First-principles data

We ran r2SCAN+U on the potassium nickel fluoride K₄Ni₃F₁₂ (I4/mmm) and found that its E_f is -2.5 eV/atom.

When the iron rhodium phosphide Fe₂RhP (I4̄) is calculated with DFT (r2SCAN), the magnetic moment is 1.3 μB/atom.

We ran rev-vdW-DF2 on a 2D form of ZnSnSSe (R3m) (1 layer thick) and found that its energy of cleavage is 0.3 J m-2.

When rubidium trimolybdate (Pnma) is calculated with hybrid DFT (HSE06), the computed band-gap energy is 4.3 eV.

We ran DFT (r2SCAN) on the hafnium manganese antimonide HfMnSb (Pnma) and found that its ρ_calc is 10.30 g cm⁻³, its energy above the lowest-energy combination of other phases is 44 meV/atom, its cohesive energy per atom is 4.42 eV/atom and its N(E_F) is 0.65 per eV per atom.

When platinum is calculated with DFT (r2SCAN), the electronic DOS in a window of about ±0.2 eV centered on the Fermi energy is 1.742 states/eV per atom, the Fermi velocity averaged over the Fermi surface is 4.294 10⁵ m/s, the ħω_p (directional average) is 8.868 eV and the direction-averaged ρλ is 3.584 10⁻¹⁶ Ω m². As measured, it has a plasma energy of 5.1 eV.

When titanium orthosilicate (I4₁/amd) (spin-restricted) is calculated with r2SCAN+rVV10, the ρ_calc is 4.03 g cm⁻³ and the cohesive energy per atom is 6.64 eV/atom.

When Ruddlesden-Popper Al₂Gd₂SrO₇ is calculated with DFT (r2SCAN), the maximum local magnetic moment is 6.85 μB, the μ_0M_s is 0.00 T and the min(E_non-FM) − E_FM is -2 meV per magnetic atom.